Compound  Space group  Case  experiment  Method  Remark  Result
ilmenite O3SnTi  -  -  -  HSE06+D3  -  magnetization M 0.00 Bohr magnetons per atom
ScAgSe2  C2/m  -  -  r2SCAN+rVV10  doubtful: it includes the strain energy of another functional's geometry  heat of formation -1.25 eV per atom
AuAgIn4  P4/mmm  neutral Au vacancy, 24-atom cell  -  rev-vdW-DF2  -  near-Fermi-level density of states (DOS, window half-width ≈ 0.4 eV) 0.383 states/eV per atom
AlLa3Se7V  P63  at T = 600 K  -  r2SCAN+rVV10  -  phonon frequency below which 50% of the heat is carried for a grain size of 100 nm 37 cm-1; phonon frequency below which 90% of the heat is carried for a grain size of 100 nm 111 cm-1
AgCl6Na2Pb  R3  Cl-site F (site 2 of 2), 1-in-24 replacement  -  PBEsol  -  substitution energy -1.44 eV
Au3ScO6  P-1  -  -  r2SCAN shifted to the HSE06 gap  -  theoretical excess of the optical onset over the energy gap 0.22 eV; direct optical absorption onset E_onset at 10 μm⁻¹ 4.28 eV; direct optical absorption coefficient α at λ = 589 nm 0.00 per μm; theoretical maximum power conversion efficiency of a 0.5 μm thick solar cell from direct absorption 7.8 %
Ga3N4Sb  Cm  -  -  PBEsol  -  hole effective mass (harmonic mean over directions) 0.746 m_e
Pb2CdBr6  P-3  -  -  r2SCAN shifted to the HSE06 gap+SOC  -  direct optical absorption onset E_onset at 1 μm⁻¹ 3.45 eV; theoretical excess of the optical onset over the energy gap 0.01 eV; direct optical absorption onset E_onset at 10 μm⁻¹ 3.65 eV; direct optical absorption coefficient α at λ = 589 nm 0.00 per μm; theoretical maximum power conversion efficiency of a 0.5 μm thick solar cell from direct absorption 1.5 %
CaMgZn10  Pmmm  -  -  r2SCAN  -  Ca 3d projected DOS at the Fermi level (states/eV per Ca atom) 0.66; Zn 3d projected DOS at the Fermi level (states/eV per Zn atom) 0.007
K2CuCdF6  P4/mmm  -  -  HSE06  -  theoretical E_gap 3.76 eV
CdCs2K2P2  R-3m  (11-20) slab, film thickness 14.4 Å  -  HSE06  -  surface formation energy 0.24 J/m^2
F4Ga2MnO2  P42/mnm  -  -  r2SCAN  -  density 5.02 g/cm^3; signed distance to the hull of all other phases (positive above) 96 meV/atom; cohesive energy of the solid 4.51 eV per atom
AgPt2Sc4Zn  R-3m  (11-20) slab, film thickness 4.7 Å  -  HSE06  -  near-Fermi-level density of states (DOS, window half-width ≈ 0.2 eV) 0.650 states/eV per atom
HoRb3Tb2Te6  C2/m  -  -  r2SCAN+rVV10 shifted to the HSE06 gap  4f levels left out  theoretical excess of the optical onset over the energy gap 0.95 eV; direct optical absorption onset E_onset at 10 μm⁻¹ 2.95 eV; direct optical absorption coefficient α at λ = 589 nm 0.00 per μm; theoretical maximum power conversion efficiency of a 0.5 μm thick solar cell from direct absorption 3.7 %
FePd6Ta  P4/mmm  (2 0 1) slab  -  r2SCAN  -  CO adsorption energy (r2SCAN) -1.159 eV
tetragonal BiBrO  -  -  a = 3.915, c = 8.076 Å (tetragonal)  RPBE  it relaxed far from the starting structure  unit-cell parameter a 3.986 Å; c 10.441 Å